Task: estimate the M08-HX result for monoclinic auric chloride (P21/c).
Answer: onset of the high-absorption region (α ≥ 10/μm) 5.467 eV, 589 nm reflectivity 10.19 %, optical constant n at 589 nm 1.938, extinction coefficient at 589 nm 0.000, optical constant n at 193 nm 1.670 and extinction coefficient at 193 nm 0.980

Task: estimate the HSE06 result for orthorhombic lead(II) metasilicate (Pmmn) (on the lattice of PbCO3).
Answer: onset of the high-absorption region (α ≥ 10/μm) 4.896 eV, 589 nm reflectivity 13.70 %, optical constant n at 589 nm 2.175, extinction coefficient at 589 nm 0.000, optical constant n at 193 nm 2.645 and extinction coefficient at 193 nm 0.887
In the lab, unstrained PbSiO3 (monoclinic) shows a refractive index of 1.961 (at 589 nm, single value).